Formula  Symmetry  Theory  Highest nuclear quadrupole resonance frequency of oxygen [MHz]
Ba2ZnTaO6  Fm-3m, no. 225  r2SCAN meta-GGA  0.802